crystal, symmetry, functional, remark, result
Au3Co, P4/mmm, HSE06, not the ground state, total spin moment per formula unit 2.43 μB
Na2EuCO3F3, Pbca, r²SCAN, -, net moment 6.0 μB/formula unit
CoMgO2, P4/mmm, SOGGA, not the ground state, magnetic moment 2.23 μB/formula unit
WLa3O6Cl3, P6_3/m, r²SCAN, -, total magnetic moment per formula unit 0.00 μB